According to PET-OMat-S (machine-learned potential), RbAgSe (space group P4/nmm) has a unit-cell volume of 174.5 Å³, a number of atoms in the cell of 6 and a volume per atom of 29.08 Å³.
According to DFT (PBEsol), ZnSiN2 (space group R-3m) has a unit-cell volume (hexagonal axes) of 102.7 Å³, a number of atoms in the cell of 12 and a volume per atom of 8.557 Å³.
According to DFT (PBEsol), Al2HgNi3 (space group P4/mmm) has a unit-cell volume of 76.81 Å³, a number of atoms in the cell of 6 and a volume per atom of 12.80 Å³.
According to rVV10, AlTeAt (space group P-1) has a unit-cell volume (Z = 2) of 225.4 Å³.
According to r2SCAN+rVV10, InNiEr (space group P-62m) has a unit-cell volume (Z = 3) of 172.3 Å³.
At the DFT (PBE) level, GaCr3 (space group Pm-3n) shows a unit-cell volume (8 atoms) of 96.80 Å³.
According to r2SCAN+U+rVV10, CrLiF6 (space group P-1) has a unit-cell volume (40 atoms) of 524.8 Å³.
At the DFT (PBEsol) level, CoAgCu (space group P2/m) shows a unit-cell volume (Z = 2) of 77.20 Å³.
According to r2SCAN meta-GGA, Be2CeKH8 (space group R-3m) has a unit-cell volume (hexagonal axes) of 398.9 Å³, a number of atoms in the cell of 36 and a volume per atom of 11.08 Å³.
At the DFT-LDA level, K2RbBr3 (space group P1) shows a unit-cell volume of 411.0 Å³ and a number of formula units Z of 2.
According to DFT (PBEsol), Pd6LaLiB (space group F-43m) has a unit-cell volume of 550.1 Å³ and a number of atoms in the cell of 36.
At the PET-OMAD-S (machine-learned potential) level, Cu2AgPd (space group P4/mmm) shows a unit-cell volume of 53.92 Å³, a number of formula units Z of 1 and a volume per atom of 13.48 Å³.
At the MACE-MPA-0 (machine-learned potential) level, Y3AlO6 (space group Cm) shows a unit-cell volume (Z = 2) of 272.2 Å³ and a volume per atom of 13.61 Å³.
At the r2SCAN meta-GGA level, AuCuZr (space group I4mm) shows a unit-cell volume (6 atoms) of 102.6 Å³.
According to r2SCAN meta-GGA, PtHfSi (space group Pnma) has a unit-cell volume of 192.0 Å³ and a number of atoms in the cell of 12.
According to DFT (PBEsol), Ag2NaCsTe2 (space group P-3m1) has a unit-cell volume of 178.6 Å³, a number of formula units Z of 1 and a volume per atom of 29.76 Å³.
According to DFT (PBEsol), Mn (space group Fm-3m) has a unit-cell volume (4 atoms) of 41.39 Å³.
At the r2SCAN+U level, FeAgK2F6 (space group Fm-3m) shows a unit-cell volume (Z = 4) of 630.8 Å³ and a volume per atom of 15.77 Å³.
According to r2SCAN meta-GGA, In3PtLa6 (space group Pnnm) has a unit-cell volume of 637.2 Å³ and a number of atoms in the cell of 20.
According to r2SCAN meta-GGA, Ta6Li5Se12 (space group P31m) has a unit-cell volume (23 atoms) of 432.6 Å³ and a volume per atom of 18.81 Å³.
At the r2SCAN meta-GGA level, In2CaO4 (space group Cmcm) shows a unit-cell volume of 353.9 Å³ and a number of formula units Z of 4.
At the DFT (PBEsol) level, hcp Ag (space group P63/mmc) shows a unit-cell volume of 33.41 Å³ and a number of atoms in the cell of 2.
At the r2SCAN meta-GGA level, CuTlO2 (space group P-4m2) shows a unit-cell volume (4 atoms) of 57.26 Å³ and a volume per atom of 14.31 Å³.
At the PET-OMAD-S (machine-learned potential) level, B4N3As (space group Amm2) shows a unit-cell volume (16 atoms) of 124.3 Å³.
At the r2SCAN meta-GGA level, Li3Mn2US6 (space group C2/m) shows a unit-cell volume of 435.6 Å³, a number of atoms in the cell of 24 and a volume per atom of 18.15 Å³.
At the SevenNet-0+D3(BJ) (machine-learned potential) level, C10Br8N2 (space group P21/c) shows a unit-cell volume of 826.5 Å³ and a number of formula units Z of 2.
According to PBEsol0, CdCu2SiSe2Te2 (space group C2) has a unit-cell volume (16 atoms) of 390.8 Å³.
At the r2SCAN meta-GGA level, Al3NiGe3 (space group R3m) shows a unit-cell volume (hexagonal axes) of 392.3 Å³ and a number of formula units Z of 3.
According to DFT (PBEsol), Zn5Hg2O7 (space group I-4m2) has a unit-cell volume of 368.0 Å³ and a number of formula units Z of 2.
According to r2SCAN meta-GGA, TaV2W2Mo (space group Amm2) has a unit-cell volume of 183.7 Å³ and a number of formula units Z of 2.
According to r2SCAN+rVV10, Sn2TeSe6 (space group C2/m) has a unit-cell volume (Z = 2) of 485.3 Å³.
According to r2SCAN+rVV10, Au6Rb4Se3S2 (space group P31m) has a unit-cell volume (15 atoms) of 445.8 Å³ and a volume per atom of 29.72 Å³.